Computed values

tetragonal Ir3 Sm5 in P4/ncc
functional: r²SCAN
remark: 4f moments left out
total spin moment: 0.00 μB/formula unit

cubic Cr1 Ga1 Ni2 in Pm-3m
functional: r²SCAN
remark: not the ground state
total spin moment: 3.45 μB/formula unit

Pa2AlC2 in Pnma
functional: r²SCAN
total spin moment: 0.00 μB/formula unit

monoclinic Cu2 La1 S4 Sb1 in P2_1
functional: PBE
total spin moment: 0.00 μB/formula unit

orthorhombic SiSe2 in Ibam
functional: r²SCAN+rVV10
total spin moment: 0.00 μB/formula unit

rhombohedral Au1 Ni3 in R-3m
functional: r²SCAN
remark: another spin order may be lower
total spin moment: 2.14 μB/formula unit

orthorhombic C4 Re1 Sc3 in Immm
functional: PBE
total spin moment: 0.00 μB/formula unit

monoclinic Ag16 In15 S16 Se16 Y1 in C2
functional: HSEsol
total spin moment: 0.00 μB/formula unit

monoclinic Fe7 Ni1 in P2/m
functional: BEEF-vdW
remark: another spin order may be lower
total spin moment: 17.50 μB/formula unit

monoclinic Au1 I8 Mn2 in C2/m
functional: r²SCAN+U+rVV10
total spin moment: 9.00 μB/formula unit

tetragonal Co1 Pt4 Zn5 in P4/m
functional: r²SCAN
remark: the magnetic order is undecided
total spin moment: 0.00 μB/formula unit

orthorhombic Ga1 N3 O2 P2 in Pbam
functional: r²SCAN
total spin moment: 0.00 μB/formula unit